First-principles data

* LiFeO$_{2}$ (space group I-42d, tetragonal): GGA-PBE unit cell volume (16 atoms) 177.1 Å³, volume per atom 11.07 Å³